- Cr2AlC (MAX phase): Sommerfeld coefficient (lab-measured) 16.2 mJ/(mol K²)
- Zr0.87Hf0.13Zn2 (Fd-3m, MgCu2 type): Sommerfeld coefficient (lab-measured) 38.4 mJ/(mol K²)
- LaSn3: Sommerfeld coefficient (lab-measured) 11.6 mJ/(mol K²)
- Ti0.48Nb0.52 (Im-3m, bcc): Sommerfeld coefficient (lab-measured) 10.7 mJ/(mol K²)
- Nb (Im-3m, bcc): Sommerfeld coefficient (lab-measured) 7.8 mJ/(mol K²)
- Sn: Sommerfeld coefficient (lab-measured) 1.85 mJ/(mol K²)
- Co (hex): Sommerfeld coefficient (lab-measured) 4.7 mJ/(mol K²)
- UIrGa (P-62m, ZrNiAl type, low-temperature C/T, lowest T or extrapolated to 0 K): Sommerfeld coefficient (lab-measured) 41.1 mJ/(mol K²)
- UPdSn (P63/mmc, CaIn2 type, low-temperature C/T, lowest T or extrapolated to 0 K): Sommerfeld coefficient (lab-measured) 4.29 mJ/(mol K²)
- CeSi2 (I41/amd, polycrystal, ThSi2 type, extrapolated from above 16 K using LaSi2 lattice term, low-temperature upturn excluded): Sommerfeld coefficient (lab-measured) 87 mJ/(mol K²)
- CeInPt4 (C/T at 0.1 K, 0.1 K): Sommerfeld coefficient (lab-measured) 1750.2 mJ/(mol K²)
- Ti (P63/mmc, hcp): Sommerfeld coefficient (lab-measured) 3.35 mJ/(mol K²)
- CeRuSn3 (0.6 K): Sommerfeld coefficient (lab-measured) 1400 mJ/(mol K²)
- CrB2: Sommerfeld coefficient (lab-measured) 13.59 mJ/(mol K²)
- YbAs (in 1 T field, below 1 K): Sommerfeld coefficient (lab-measured) 220 mJ/(mol K²)
- C48Cs: Sommerfeld coefficient (lab-measured) 7.8 mJ/(mol K²)
- Nb0.6Rh0.4 (P42/mnm, σ): Sommerfeld coefficient (lab-measured) 3.52 mJ/(mol K²)
- Rh0.8Ru0.2: Sommerfeld coefficient (lab-measured) 4.59 mJ/(mol K²)
- NdOs4As12 (Im-3, filled skutterudite): Sommerfeld coefficient (lab-measured) 258 mJ/(mol K²)
- Pd: Sommerfeld coefficient (lab-measured) 9.48 mJ/(mol K²)
- Co (hexagonal, low temperature): Sommerfeld coefficient (lab-measured) 5.02 mJ/(mol K²)
- MnSi (in 4 T magnetic field): Sommerfeld coefficient (lab-measured) 31 mJ/(mol K²)
- NbC0.5 (rhombic): Sommerfeld coefficient (lab-measured) 0.839 mJ/(mol K²)
- UCoGa5 (approximate value): Sommerfeld coefficient (lab-measured) 10.01 mJ/(mol K²)
- Tc: Sommerfeld coefficient (lab-measured) 4.84 mJ/(mol K²)
- CePd2Si2 (approximate, as T approaches 0 K, antiferromagnetic state): Sommerfeld coefficient (lab-measured) 250 mJ/(mol K²)
- Co: Sommerfeld coefficient (lab-measured) 4.7 mJ/(mol K²)
- URu2Si2 (extrapolated C/T from below the 17.5 K ordering transition): Sommerfeld coefficient (lab-measured) 65.5 mJ/(mol K²)
- CeAuSb2 (approximate, electronic C/T extrapolated to 0 K in the antiferromagnetic state, zero field): Sommerfeld coefficient (lab-measured) 100 mJ/(mol K²)
- Tm (P63/mmc, hcp, from 2.5-10 K data): Sommerfeld coefficient (lab-measured) 14.41 mJ/(mol K²)
- Mg: Sommerfeld coefficient (lab-measured) 1.33 mJ/(mol K²)
- CePt2In7 (I4/mmm, heavy fermion, low-temperature value): Sommerfeld coefficient (lab-measured) 450 mJ/(mol K²)